Calculated properties

r2SCAN meta-GGA run on TaCuLi2O4 (C2/c, #15), element: O finished: avg. screening shift (O 1s) = 1.55 eV
r2SCAN meta-GGA run on UK2O4 (I4/mmm, #139), element: O finished: avg. screening shift (O 1s) = 1.34 eV